| formula | space group | system | method | E$_{vac}$ − E$_{F}$ [eV] |
|---|---|---|---|---|
| TbFe4P12 | Im-3 | (110) facet, terminated by P over 2 P | DFT (r2SCAN) | 4.83 |
| plutonium palladium silicide PuPd$_{2}$Si$_{2}$ | I4/mmm, No. 139 | (0 0 1) surface, top layer Pu, then Si | DFT (r2SCAN) | 2.47 |